Simulation summary

DFT-r2SCAN run on Ba3 Mo2 O9 (R-3c), point defect Va_Mo^{0}, in the molybdenum-rich limit finished: change of net moment = 0.0 μB
r2SCAN+rVV10 run on ordered Hg0.125Cd0.875Te (F-43m), point defect Va_Cd^{0}, Wyckoff site 24g, x = 0.0, y = 0.25, z = 0.25, cadmium-rich environment finished: change of net moment = 0.0 μB
DFT-r2SCAN run on In2S3 (R-3c), neutral S vacancy, S-rich finished: change of net moment = 0.0 μB
r2SCAN+U run on Co1 O6 Ru1 Sr3 (C2/c), point defect Va_O^{0}, 8f (0.12, 0.09, 0.91), under oxygen-rich growth conditions finished: change of net moment = 0.0 μB
DFT-r2SCAN run on Zn2SiO4-III (Pnma), neutral Si vacancy, Si-rich finished: change of net moment = 0.0 μB
r2SCAN+rVV10 run on MgCd3Se4 (P-43m), neutral Cd vacancy, Cd-rich finished: change of net moment = 0.0 μB
DFT-r2SCAN run on Na2 Pd1 S2 (Cmc21), point defect Va_Pd^{0}, in the palladium-rich limit finished: change of net moment = 0.0 μB
r2SCAN+rVV10 run on O6 Sn3 W1 (C2/c), point defect Va_Sn^{0}, 8f (0.17, 0.15, 0.88), under tin-rich growth conditions finished: change of net moment = 0.0 μB
r2SCAN+U run on MnNbF6 (Fm-3m), neutral F vacancy, F-rich finished: change of net moment = 1 μB
r2SCAN+U run on alpha-VO(TeO3), point defect Va_V^{0}, in the vanadium-rich limit finished: change of net moment = -5 μB